First-principles data

phonons at Γ and the response to a field (r2SCAN+rVV10) gives SiTe2 (space group C2/c) a static dielectric constant used in AMSET of 11.1 and an effective POP energy of 21 meV.
phonons at Γ and the response to a field (r2SCAN) gives BiInTe (space group Pnma) (temperature: 600, bands: hse06, carriers: electrons, doping: 19) a static dielectric constant used in AMSET of 16.5 and an effective POP energy of 17 meV.
phonons at Γ and the response to a field (r2SCAN+rVV10) gives SnSiO3 (space group R-3) a static dielectric constant used in AMSET of 9.3 and an effective POP energy of 73 meV.
phonons at Γ and the response to a field (r2SCAN+rVV10) predicts that CuAgAsP3 (space group P2_1/c) (temperature: 600, bands: hse06, carriers: holes, doping: 19) has a static dielectric constant used in AMSET of 16.4 and an effective POP energy of 15 meV.
phonons at Γ and the response to a field (r2SCAN) gives AgCuCdSiTe4 (space group I-4) (temperature: 600, bands: hse06, carriers: electrons, doping: 19) a static dielectric constant used in AMSET of 12.0 and an effective POP energy of 19 meV.